At the DFT (LDA) level, B2 Fe1 Mn3 in Fmm2, No. 42 shows a unit cell volume of 198.5 Å³ and a number of atoms in the cell of 24.
At the DFT-PBEsol level, Cs2GaCl5 in I4mm shows a unit cell volume of 532.4 Å³, a number of formula units Z of 2 and a volume per atom of 33.28 Å³.
According to vdW-DF-cx, P2 Rh2 Sr1 in I4/mmm, No. 139 has a unit cell volume (10 atoms) of 180.7 Å³.
According to DFT-PBEsol, Mg3 Sn1 in Pm-3m, No. 221 has a unit cell volume (4 atoms) of 87.95 Å³.
According to DFT-r2SCAN, γ-FeSi2 has a unit cell volume (12 atoms) of 152.6 Å³ and a volume per atom of 12.72 Å³.
At the rev-vdW-DF2 level, As2 S9 in I213, No. 199 shows a unit cell volume (Z = 4) of 3942 Å³.
According to MACE-MPA-0 (machine-learned potential), Hg1 Pb3 S1 Se3 in Cm, No. 8 has a unit cell volume of 491.2 Å³ and a number of formula units Z of 2.
According to DFT-PBEsol, BaSr2Zr3O9 in P-3m1 has a unit cell volume of 213.4 Å³ and a number of formula units Z of 1.
According to SG4, Ba3 Cl2 I1 P3 Sr3 in Cm, No. 8 has a unit cell volume (24 atoms) of 797.8 Å³.
At the PET-MAD-S 1.6 (machine-learned potential) level, B1 Ga2 P3 in Cc, No. 9 shows a unit cell volume of 405.3 Å³, a number of atoms in the cell of 24 and a volume per atom of 16.89 Å³.
According to DFT-r2SCAN, Ba2 Cr1 N4 Sc1 in P-1, No. 2 has a unit cell volume of 1392 Å³ and a number of formula units Z of 10.
At the DFT-r2SCAN level, Rh2B in Pnma shows a unit cell volume of 137.6 Å³ and a number of atoms in the cell of 12.
At the SevenNet-0+D3(BJ) (machine-learned potential) level, C1 O2 in Pnma, No. 62 shows a unit cell volume of 165.3 Å³, a number of formula units Z of 4 and a volume per atom of 13.78 Å³.
According to TPSS, Al3 As1 P2 in Imm2, No. 44 has a unit cell volume of 258.0 Å³ and a number of atoms in the cell of 12.
At the DFT-PBEsol level, Au1 Ga1 Ta2 in Cmm2, No. 35 shows a unit cell volume (8 atoms) of 134.4 Å³.
At the MACE-MPA-0 (machine-learned potential) level, Sr2SbNbO6 in I4/m shows a unit cell volume of 296.0 Å³ and a number of formula units Z of 2.